Compound; Symmetry; Theory; Result
La5Ni2; C2/c; r2SCAN; "Bader volume averaged over La sites 30.3 Å³; Bader volume averaged over Ni sites 26.4 Å³"
C20H24N2; P-1, triclinic; r2SCAN+rVV10; "Bader volume averaged over C sites 9.9 Å³; Bader volume averaged over H sites 6.9 Å³; Bader volume averaged over N sites 15.2 Å³"